Simulation summary

We ran vdW-DF-cx on wurtzite MgS (P63mc, no. 186) and found that its electron effective mass m* is 0.26 m0. We ran WC on zircon (ZrSiO4) (remark: doubtful) and found that its electron effective mass m* is 2.93 m0. When LuRa2SbO6 (Fm-3m, no. 225) is calculated with r2SCAN, the electron effective mass m* is 0.34 m0. We ran GLLB-SC on ordered Ga0.25Al0.75N (I-42m, no. 121) ((100) in-plane biaxial strain of -4.5%) (remark: doubtful) and found that its electron effective mass m* is 0.42 m0. When YLaMgO4 (I4mm, no. 107) (under 6 GPa) is calculated with MS2, the electron effective mass m* is 0.52 m0. As measured, InP (F-43m) has an electron mass of 0.078 m_e (zincblende). We ran PBEsol on zinc-blende InP (F-43m, no. 216) and found that its electron effective mass m* is 0.05 m0. We ran BLYP on BN (F-43m) (+2% biaxial strain in the (001) plane, other dimensions held) and found that its electron effective mass m* is 0.41 m0. We ran r2SCAN on Zn2CaO3 (Pmn21, no. 31) and found that its electron effective mass m* is 0.32 m0. When La2LuTaO7 (Cmmm) is calculated with RPBE (remark: doubtful: the result may have an error that comes from the set-up or the analysis), the electron effective mass m* is 0.74 m0. In the lab, unstrained CdTe (cubic, F-43m) shows an electron mass of 0.096 m_e. We ran r2SCAN on zinc-blende CdTe (F-43m) (-3% uniaxial strain along [001]) and found that its electron effective mass m* is 0.09 m0. We ran PBE on cubic perovskite ZnNaF3 and found that its electron effective mass m* is 0.46 m0. When Mg2CaN2 (P-3m1, no. 164) is calculated with PBEsol, the electron effective mass m* is 0.22 m0. When cristobalite-type BAsO4 (I-4, no. 82) is calculated with LDA, the electron effective mass m* is 0.65 m0. We ran LDA on AlYN2 (P3m1, no. 156) and found that its electron effective mass m* is 0.25 m0. We ran LDA on an atomically thin sheet of In3Se2S and found that its electron effective mass m* is 0.18 m0. We ran LDA on NiTiSi (F-43m, no. 216) (+2.4% [001] uniaxial strain, lateral dimensions fixed) (remark: doubtful) and found that its electron effective mass m* is 0.91 m0. We ran PBEsol on AlInO3 (R3m, no. 160) (under biaxial strain of +2.4% in the (0001) plane, other dimensions fixed) and found that its electron effective mass m* is 0.24 m0. When Ta2O5 (Cmmm) (-0.5% biaxial strain in the (010) plane) is calculated with PBEsol (remark: doubtful), the electron effective mass m* is 0.38 m0. We ran PBE on rock-salt CsF and found that its electron effective mass m* is 0.43 m0. Experimentally, SnO2 (P42/mnm) has an electron mass of 0.3 m_e (density-of-states). When rutile SnO2 is calculated with PBE, the electron effective mass m* is 0.19 m0. When CuAu-ordered Ga0.5Al0.5As (P-4m2, no. 115) (uniaxial strain ∥ [001]: +0.8%) is calculated with PBEsol (remark: doubtful), the electron effective mass m* is 0.07 m0. Experiment gives unstrained C (diamond, Fd-3m) an electron mass of 0.386 m_e (single crystal, conductivity, time-resolved cyclotron resonance). When cubic diamond (C) ((001) in-plane biaxial strain of -1%) is calculated with GFN1-xTB (tight binding), the electron effective mass m* is 0.37 m0. We ran PBE on Rb3Cl2Br (P-6m2, no. 187) and found that its electron effective mass m* is 0.42 m0. We ran PBEsol on scheelite-type MoBaO4 (remark: doubtful) and found that its electron effective mass m* is 2.38 m0.